Compound & Symmetry & System & Functional & Remark & Result \\
\hline
low quartz (SiO$_{2}$) & - & $\mathrm{C_{Si}}$ & HSE06 hybrid DFT & shallow levels aren't counted & maximum stable defect charge q 1 e \\
MgO & - & ($\mathrm{Na_{Mg}}$ + $\mathrm{Ti_{Mg}}$) complex & HSE06 hybrid DFT & shallow levels aren't counted & maximum stable defect charge q 1 e; q$_{min}$ (most negative stable charge) -1 e \\
α-Al$_{2}$O$_{3}$ & - & ($\mathrm{N_{O}}$ + $\mathrm{N_{O}}$) complex & HSE06 hybrid DFT & N_O–N_O(+4) may not be converged; the host may rearrange around N_O–N_O(+4); shallow levels aren't counted & maximum stable defect charge q 4 e \\
AlN & - & $\mathrm{Hf_{Al}}$ & HSE06 hybrid DFT & shallow levels aren't counted & maximum stable defect charge q 1 e; q$_{min}$ (most negative stable charge) -1 e \\
bromellite (BeO) & - & ($\mathrm{B_{Be}}$ + $\mathrm{V_{Be}}$) complex & HSE06 hybrid DFT & shallow levels aren't counted & maximum stable defect charge q 2 e \\
Si & - & ($\mathrm{Sb_{Si}}$ + $\mathrm{H_{i}}$) complex & HSE06 hybrid DFT & shallow levels aren't counted & maximum stable defect charge q 2 e; q$_{min}$ (most negative stable charge) 0 e \\
ZnO & - & ($\mathrm{Ga_{Zn}}$ + $\mathrm{V_{O}}$) complex & HSE06 hybrid DFT & shallow levels aren't counted & maximum stable defect charge q 3 e; q$_{min}$ (most negative stable charge) 1 e \\
monoclinic HfO2 & P21/c & Al on Hf's site next to N on O's site & HSE06 hybrid DFT & Al_Hf–N_O(+4) has rearranged away from the named sites; shallow levels aren't counted & maximum stable defect charge q 4 e \\
beta-Si$_{3}$N$_{4}$ & #176 & ($\mathrm{C_{N}}$ + $\mathrm{C_{Si}}$) complex & HSE06 hybrid DFT & shallow levels aren't counted & maximum stable defect charge q 3 e; q$_{min}$ (most negative stable charge) -3 e \\
ordered Hf$_{0.5}$Zr$_{0.5}$O$_{2}$ & #7 & ($\mathrm{Mg_{Hf}}$ + $\mathrm{H_{i}}$) complex, an ordered alloy & HSE06 hybrid DFT & the host may rearrange around Mg_Hf–H_i(+2); a lower state of Mg_Hf–H_i(+2) may be missing; shallow levels aren't counted & maximum stable defect charge q 2 e \\
InP & - & ($\mathrm{P_{In}}$ + $\mathrm{V_{In}}$) complex & HSE06 hybrid DFT & P_In–v_In(+1) can rearrange into a lower defect; P_In–v_In can rearrange into a lower defect; shallow levels aren't counted & maximum stable defect charge q 1 e \\
wurtzite GaN & P63mc & vacancy of Ga next to interstitial H & HSE06 hybrid DFT & shallow levels aren't counted & maximum stable defect charge q 1 e; q$_{min}$ (most negative stable charge) -2 e \\